Calculated properties

ScMgPtZn (F4̄3m) / r2SCAN / calculated energy gap 0.00 eV
GaSbTe₃ (P2₁/m) / HSE06 / calculated energy gap 0.52 eV
Ge₆Sn₃SiC₆ (Pm) / HSE06 / calculated energy gap 0.50 eV
Ca₂Pb₃O₈ (C2/m) / r2SCAN+rVV10 / calculated energy gap 1.63 eV
InGeS₃ (C2/m), (001)-plane biaxial strain: -2% / HSE06+D3(BJ) / calculated energy gap 1.82 eV
ZrTi2S2Se4 (C2) / HISS / calculated energy gap 0.94 eV
BaWO4 (I41/amd) / r2SCAN / calculated energy gap 5.02 eV
VCo₃ (P6₃/mmc), (0001)-plane biaxial strain: -3% / HISS / calculated energy gap 0.00 eV
Ta₄NbS₈ (P6₃/mmc) / HSE06 / calculated energy gap 0.00 eV
Bi₂Se (P3̄m1), +0.75% shear deformation between [112̄0] and [11̄00] / rSCAN / calculated energy gap 0.00 eV
K3Cu2AgC6 (C2/m) / LC-ωPBE / calculated energy gap 7.72 eV
InNbO4 (P2/c), start: r²SCAN / GW (G0W0 from r2SCAN) / calculated energy gap 5.06 eV